Computed values

formula  functional  work of separation [J/m²]  shortest distance across [Å]  interface dipole [eV]
I4/mmm SrO2(001)/Fm-3m LiI(110)  r2SCAN+rVV10  0.329  1.98  -0.861